First-principles data

Compound	Space group	System	Method	Remark	Result	experimental value
ScPtPdZn intermetallic	I4̄m2	-	GGA-PBEsol	-	lowest optical phonon at the zone centre (negative if imaginary) 107.2 cm⁻¹; resistivity from phonons at 300 K (in the basal plane) 22.37 μΩ cm; resistivity from phonons at 300 K (along c) 4.030 μΩ cm; electron-phonon coupling constant λ 0.189; electrons' mean free path at 300 K 15.21 nm	-
barium titanium oxide (BaTiO)	Cmcm	-	r²SCAN	-	magnetic moment 0.0 μB per atom	-
zirconium nitride (ZrN)	R3̄m	-	r2SCAN+rVV10	-	magnetic moment 0.0 μB per atom	-
SrRuN3	P2/m	at 600 K	r²SCAN	-	frequency below which heat is carried in 100 nm grains (50%) 63 cm-1; frequency below which heat is carried in 100 nm grains (90%) 228 cm-1	-
Ca₂Pt₉Al₁₆ intermetallic	Immm	-	r²SCAN	-	interband ε2 (0.5 eV) 81; interband ε2 (0.75 eV) 47; interband ε2 (1 eV) 33; interband ε2 (1.25 eV) 26; interband ε2 (1.5 eV) 22; interband ε2 (2 eV) 12	-
nickel copper boride (Ni₂CuB)	C2/m	-	r²SCAN	-	colour CIELAB (L*) 82; colour CIELAB (a*) 0.00; colour CIELAB (b*) 9; colour CIELAB (C*) 9	-
cerium hafnium oxide (CeHf₇O₁₆)	C2	temperature: 300	Boltzmann equation in PET-OMat, on a structure that the potential relaxed and DFT didn't	-	mean lattice thermal conductivity at 300 K by the Boltzmann equation in a learned potential 6.62 W/(m K); lattice thermal conductivity in its best direction at 300 K by the Boltzmann equation in a learned potential 7.71 W/(m K); lattice thermal conductivity in its worst direction at 300 K by the Boltzmann equation in a learned potential 5.09 W/(m K); ratio of the best direction's lattice thermal conductivity to the worst's at 300 K by the Boltzmann equation in a learned potential 1.52; mean lattice thermal conductivity with one isotope of each element at 300 K by the Boltzmann equation in a learned potential 6.63 W/(m K); mean width of the phonons, as a share of their frequency, at 300 K by the Boltzmann equation in a learned potential 1.81 %	-
a-Te₂₀.₆O₆₇.₆W₅.₉La₅.₉	-	-	r2SCAN+rVV10	a learned potential made the glass	harmonic heat capacity (500 K) 0.399 J/(g K); harmonic heat capacity (600 K) 0.412 J/(g K)	-
titanium tin antimonide (Ti₁₂SnSb₃)	Pmmm	-	r²SCAN	-	magnetisation 0.44 T; spin polarisation at Fermi level -24 %	-
Zn3WN4	I-42m	-	PET-OMat-S (machine-learned potential)	-	bulk modulus 138 GPa	-
strontium cadmium arsenide (Sr₂CdAs₂)	Cmc2₁	at 300 K	r2SCAN+rVV10	-	lattice thermal conductivity within one 100 nm grain (a) 1.9 W/(m K); lattice thermal conductivity within one 100 nm grain (b) 0.95 W/(m K); lattice thermal conductivity within one 100 nm grain (c) 1.3 W/(m K)	-
Ba2Ti4O9F2	C2/m	at 300 K	r²SCAN	-	frequency below which heat is carried (50%) 60 cm-1; frequency below which heat is carried (90%) 311 cm-1	-
calcium iridium germanide (Ca₃IrGe₃)	Cmcm	-	r²SCAN	-	plasma frequency 2.91 eV; rms Fermi velocity 4.15 ×10⁵ m/s; resistivity times mean free path 25.1 ×10⁻¹⁶ Ω m²; lowest plasma frequency 1.58 eV; highest plasma frequency 4.27 eV; resistivity times mean free path along best axis 11.9 ×10⁻¹⁶ Ω m²	-
gallium oxide (Ga₂O₃)	R3m	-	r²SCAN	-	lowest optical phonon at the zone centre (negative if imaginary) 130.1 cm⁻¹; mean lattice thermal conductivity at 300 K 7.692 W/(m K); lattice thermal conductivity across the c axis at 300 K 7.718 W/(m K); mean lattice thermal conductivity at 300 K with a single isotope of each element 7.728 W/(m K)	Ga2O3 (β, C2/m): thermal conductivity = 0.2 W/(cm K), thermal conductivity = 21 W/(m K)
orthorhombic MgB₁₂C₂	-	-	r²SCAN	-	rms displacement along one axis at 298 K (Mg) 0.087 Å; rms displacement along one axis at 298 K (B) 0.054 Å; rms displacement along one axis at 298 K (C) 0.052 Å	-
SrTeCl₆	R3̄	-	r2SCAN+rVV10	-	formation energy -1.5 eV per atom	-
Mg₂SnSiN₄	I4̄2m	at 8 GPa	r2SCAN+D3(BJ)	-	volume 11 Å³ per atom	-
HfZr₃Ni₂ intermetallic	Fmm2	-	r²SCAN	-	shear modulus 25.1 GPa; Young's modulus 70.7 GPa; Poisson ratio 0.41; density 8.69 g/cm³; hydrostatic bulk modulus 127 GPa; universal anisotropy index 1.1	-
ZnAu₂Al intermetallic	P4/mmm	-	LDA	-	volume 15 Å³ per atom	-
NaCl-type cadmium sulfide	-	+3% uniaxial strain along [001]	PBEsol+D3(BJ)	-	lowest optical phonon at the zone centre (negative if imaginary) 93.82 cm⁻¹	-
ZnInSbF₆	P3	-	r2SCAN+rVV10	-	bulk modulus 20 GPa	-
Zn₄TeSe₃	P4̄3m	Li substituting for Zn	r2SCAN+rVV10 with HSE06 band edges	further charges may be stable	unpaired electrons (charge 0) 1; unpaired electrons (charge -1) 0.00	-
cesium tin molybdenum fluoride (CsSnMoF₆)	Imma	-	HSE	-	sizes of the largest moments within atomic spheres (Mo) 1.72 μB	-
Ta₃AlC₂ MAX phase	-	n-type carriers	HSE06 with spin–orbit coupling	-	Seebeck coefficient at 900 K (doping 1e+18 per cm³) -17 μV/K; Seebeck coefficient at 900 K (doping 1e+19 per cm³) -19 μV/K; Seebeck coefficient at 900 K (doping 1e+20 per cm³) -36 μV/K; Seebeck coefficient at 900 K (doping 1e+21 per cm³) -88 μV/K	-